HSE06 run on FeB₂ (space group Pmmn) finished: cell volume V = 44.40 Å³, number of formula units Z = 2, volume per atom = 7.400 Å³
r2SCAN run on Mg₃CuZn₂As₄ (space group Pm) finished: cell volume V (10 atoms) = 189.8 Å³
PBEsol run on NbAl₂ (space group P6/mmm) finished: cell volume V (Z = 1) = 48.09 Å³
r2SCAN+U+rVV10 run on Cs2CoMoCl6 (space group P2/c) finished: cell volume V (20 atoms) = 558.8 Å³, volume per atom = 27.94 Å³
r2SCAN+rVV10 run on MgBi2 (space group Cmcm) finished: cell volume V (Z = 4) = 350.5 Å³, volume per atom = 29.21 Å³
HSE06+D3 run on rock-salt VO (space group Fm-3m) finished: cell volume V = 75.60 Å³, number of formula units Z = 4, volume per atom = 9.450 Å³
r2SCAN run on Hf₅Pt₃C (space group P6₃/mcm) finished: cell volume V (Z = 2) = 310.3 Å³
rev-vdW-DF2 run on InSiTe₃ (space group P3̄1m) finished: cell volume V = 312.8 Å³, number of atoms in the cell = 10